Calculated properties

r2SCAN+rVV10 predicts that the thallium silver bismuth bromide TlAgBiBr6 [P-31c] has a C_abs/V of a small sphere in water (400–700 nm) of 4.8 μm²/μm³ and a C_abs/V of a small sphere in water (700–1350 nm) of 5.7 μm²/μm³.

r2SCAN meta-GGA predicts that the cobalt nickel phosphide CoNiP [F-43m] has a C_abs/V of a small sphere in water (400–700 nm) of 19 μm²/μm³ and a C_abs/V of a small sphere in water (700–1350 nm) of 5.2 μm²/μm³.

r2SCAN meta-GGA gives intermetallic ScMgRuPt [F-43m] a C_abs/V of a small sphere in water (400–700 nm) of 21 μm²/μm³ and a C_abs/V of a small sphere in water (700–1350 nm) of 5.8 μm²/μm³.

r2SCAN+rVV10 gives the yttrium iridium gold telluride Y6Ir2AuTe3 [C2/m] a C_abs/V of a small sphere in water (400–700 nm) of 12 μm²/μm³ and a C_abs/V of a small sphere in water (700–1350 nm) of 11 μm²/μm³.

r2SCAN meta-GGA gives intermetallic Sc2MgAl9 [P4/mmm] a C_abs/V of a small sphere in water (400–700 nm) of 8.3 μm²/μm³ and a C_abs/V of a small sphere in water (700–1350 nm) of 3.6 μm²/μm³.

r2SCAN meta-GGA predicts that intermetallic Rh3PdGa4 [Pmmm] has a C_abs/V of a small sphere in water (400–700 nm) of 19 μm²/μm³ and a C_abs/V of a small sphere in water (700–1350 nm) of 7.1 μm²/μm³.

r2SCAN meta-GGA predicts that intermetallic Sc6FeSn2 [P-62m] has a C_abs/V of a small sphere in water (400–700 nm) of 18 μm²/μm³ and a C_abs/V of a small sphere in water (700–1350 nm) of 5.9 μm²/μm³.

r2SCAN meta-GGA predicts that LaPd4Au2 [I4/mmm] has a C_abs/V of a small sphere in water (400–700 nm) of 16 μm²/μm³ and a C_abs/V of a small sphere in water (700–1350 nm) of 5.4 μm²/μm³.